Simulation summary

Within HSE06, GdSbO4 [P2/c] (remark: another spin order may be lower) is found to have a magnetic moment of 7.00 μB/formula unit. Y2Rh3Si5 [C2/c] was studied in r2SCAN, where its magnetic moment equals 0.00 μB/formula unit.